Calculated properties

formula, space group, case, lab value, method, remark, result
hexagonal MoN, P6₃/mmc, -, -, r2SCAN, -, DOS(E_F) 0.34 per eV per atom
tetragonal SrIrGa₃, I4mm, -, -, PBEsol, -, room-temperature resistivity 25 μΩ cm
monoclinic Ba₃AlN₃, C2/m, -, -, HSE06, -, net magnetization 0.0 μB/atom
tetragonal EuCuOSe, P4/nmm, -, -, PBEsol+SOC, -, N(E) within ~0.2 eV of E_F 1.391 states/eV per atom; largest local spin magnetic moment μ_spin 6.125 μ_B; maximum on-site orbital magnetic moment (absolute value) 1.084 μ_B
monoclinic Na₂Li₂TcO₄, C2/m, -, -, HSE06, -, computed minimum direct energy gap 3.09 eV
orthorhombic Sn₅AsP₄, Immm, -, -, r2SCAN, -, Sn 5s partial density of states at the Fermi level per eV per Sn atom 0.14; Sn 5p partial density of states at the Fermi level per eV per Sn atom 0.19; As 4s partial density of states at the Fermi level per eV per As atom 0.025; As 4p partial density of states at the Fermi level per eV per As atom 0.24; P 3p partial density of states at the Fermi level per eV per P atom 0.24
titanium dioxide (112) (I4₁/amd)/calcium tungstate (001) (I4₁/a), -, -, -, r²SCAN+rVV10, -, work of separation per unit area 1.60 J m⁻²; smallest cross-interface atomic separation 2.15 Å; interface dipole 0.97 eV
NaAgMnBr4, Imma, -, -, r²SCAN+U+rVV10, -, m_e*[100] 0.32 m_0; effective mass of electrons along the crystallographic b axis 0.34 m_0; electron effective mass along c 0.38 m_0
monoclinic HfI₄, C2/c, "Zr_Hf, growth conditions most conducive to defect formation", -, r²SCAN+rVV10 with HSE06 band edges, -, energy of formation for net charge 0 with the electron chemical potential at the VBM 0.21 eV; energy of formation for net charge -1 with the electron chemical potential at the VBM 2.86 eV; energy of formation for net charge -2 with the electron chemical potential at the VBM 6.49 eV
orthorhombic La₂GeSi, Cmc2₁, -, -, r2SCAN, -, spectral position of the reflectivity minimum 450 nm; reflectance R(λ_dip) 42 %
orthorhombic La₃MoO₇, P2₁2₁2₁, -, -, r²SCAN+U, -, O a-axis RMS displacement at 298 K 0.104 Å; root-mean-square displacement of oxygen atoms along b at 298 K 0.084 Å; rms displacement of O along c at 298 K 0.089 Å
tetragonal Ta₈Ir, I4/mmm, "(110) surface, 13.7 Å thin film", -, HSE12s, doubtful: it includes the strain energy of another functional's geometry, surface energy γ 2.9 J m⁻²
monoclinic CdSbTe₂Cl, C2/m, -, -, r2SCAN, -, compression modulus 24 GPa
sinoite (Si₂ON₂), -, "Zr_Si, growth conditions most conducive to defect formation", -, r²SCAN with HSE06 band edges, -, E_form (E_F at midgap) 2.50 eV
orthorhombic CaLa₅Mg₆, Cmmm, -, -, r2SCAN, -, cell volume per atom 32 Å³/atom
ScOsB2, Pnma, (100) surface, -, r2SCAN, -, surface energy γ 2.7 J m⁻²
monoclinic Mn₃SiS₂F₆, C2, -, -, r²SCAN+U, -, ratio of bulk to shear moduli (K/G) 2.99; longitudinal speed of sound 5.05 km/s; v_t 2.43 km/s; average sound speed v_avg 2.73 km/s; Θ_D 336 K; minimum lattice thermal conductivity 0.94 W/m·K
trigonal W₂MoSe₄Te₂, P3m1, -0.75% equibiaxial strain in (0001), -, HSE06+D3, -, computed minimum direct energy gap 1.530 eV; directionally averaged hole effective mass (harmonic mean) 0.633 m_0; strain energy per atom 1.812 meV per atom; mean in-plane stress (negative in compression) -1.668 GPa
V6MnAl, Pm-3, -, -, r2SCAN, -, Curie temp. 459 K; molecular-field ordering temperature 615 K; magnon bandwidth W 344 meV
orthorhombic TiIrO₄, Cmmm, -, -, r2SCAN, -, C11 573 GPa; C12 40.6 GPa; C13 159 GPa; C22 476 GPa; C23 209 GPa; C33 537 GPa
rutile GeO₂, -, Si_Ge-N_O complex, -, HSE06, -, charge-state transition level (0/1−) referenced to the VBM 2.43 eV; charge-state transition level (0/1−) under the CBM 1.31 eV
trigonal Ca₆IrAu, P3̄1c, -, -, r2SCAN, -, compression modulus 24 GPa
Y3FeSe, P21/m, -, -, r2SCAN, -, C46 5.5 GPa
orthorhombic NaAl₇Cr₇Sb₈TeO₄₈, Cmm2, -, -, r²SCAN+U, -, crystal density 5.55 g/cm3; energy relative to competing phases 57 meV per atom
alpha-Mg₃N₂, -, hole carriers, -, r²SCAN + spin-orbit coupling, -, maximum power factor per unit relaxation time (PF/τ) at 300 K 21 ×10¹⁰ W/(m K² s); maximum power factor per unit relaxation time (PF/τ) at 600 K 28 ×10¹⁰ W/(m K² s); maximum power factor per unit relaxation time (PF/τ) at 900 K 31 ×10¹⁰ W/(m K² s)
θ-Al₂O₃, -, "diffusion of O-site Cl via O vacancies, q = +1", -, r2SCAN, At the highest saddle the closed shell isn't the lowest electronic state, migration barrier along [0 1 0] 4.58 eV; highest TS energy among impurity hops 3.59 eV; E_m in the (0 0 1) plane (upper bound) 5.32 eV; activation barrier for 3D migration (upper bound) 5.49 eV
monoclinic HgSnAs₂, Cm, -, -, WC, doubtful: it includes the strain energy of another functional's geometry, energy per atom referenced to the I4̄2d atomic arrangement 43.85 meV per atom
monoclinic Si₂GeC₃, Cm, -, -, r2SCAN, -, computed VBM–CBM gap 1.9 eV
MgSc2Se2S2, C2, -, -, MACE-MPA-0+D3(BJ) (machine-learned potential), -, polycrystalline shear modulus in the Voigt-Reuss-Hill approximation 11.91 GPa; E_VRH 31.94 GPa; ν_VRH 0.341; longitudinal wave speed c_L in a polycrystal 4.025 km/s; isotropic aggregate V_S 1.979 km/s; θ_D^el 222.7 K
tetragonal Ni₁₄GaAl, P4/mmm, -, -, r2SCAN, -, mean atoms-in-molecules (AIM) basin volume for Ni 11.2 Å^3; mean atoms-in-molecules (AIM) basin volume for Ga 10.9 Å^3; mean atoms-in-molecules (AIM) basin volume for Al 5.0 Å^3
LaFe4Sb12, Im-3, -, "bulk modulus 89 GPa (skutterudite, 298 K, 99% dense)", r²SCAN+D3, -, compression modulus 86 GPa
tetragonal CaMgBi, I4/mmm, -, -, r²SCAN+rVV10, -, compression modulus 43 GPa